Computed values

[r²SCAN+rVV10] a-Si-K-Zn-O (cation ratio Si:K:Zn = 50:30:20) (remark: a learned potential made the glass; the cells have voids; this method failed its lab check; its conductivities tend to be low): Allen-Feldman thermal conductivity (100 K) = 0.337 W/(m K), Allen-Feldman thermal conductivity (150 K) = 0.417 W/(m K), Allen-Feldman thermal conductivity (200 K) = 0.469 W/(m K), Allen-Feldman thermal conductivity (250 K) = 0.505 W/(m K), Allen-Feldman thermal conductivity (400 K) = 0.571 W/(m K), Allen-Feldman thermal conductivity (500 K) = 0.596 W/(m K)
[r²SCAN+rVV10] rubidium silver cadmium selenide RbAgCdSe2 [Cmme]: mean Bader charge (Rb) = 0.83 e, mean Bader charge (Ag) = 0.17 e, mean Bader charge (Cd) = 0.74 e, mean Bader charge (Se) = -0.87 e
[PET-OMat-S (machine-learned potential)] NaLiLaBiSe4 [Pm], 2 + 2 superlattice: volume = 26.9 Å³ per atom
[r²SCAN] gadolinium lutetium oxide Gd5Lu3O12 [I212121], at a temperature of 600 K: frequency below which heat is carried (50%) = 46 cm-1, frequency below which heat is carried (90%) = 107 cm-1
[r²SCAN+rVV10] Ba4SbOTe [Cmcm]: unscreened plasma energy of free electrons = 2.05 eV, least unscreened plasma energy over polarisations = 1.49 eV, lowest plasmon = 1.24 eV, width of clear window above plasmon = 0.00 eV, sunlight absorbed by an opaque piece = 74 %, daylight through a 10 nm film = 63 %
[r²SCAN] Ag2CuSiTe4 [I-42m], ε_[001] = +2%, uniaxial: volume = 28.8 Å³ per atom
[r²SCAN] La2PrNdO4Se3 [Amm2]: mean electron effective mass = 0.30 electron masses
[HSE] C16H16O6 [P-1]: computed least direct gap = 3.97 eV, computed band gap with spin-orbit coupling = 3.81 eV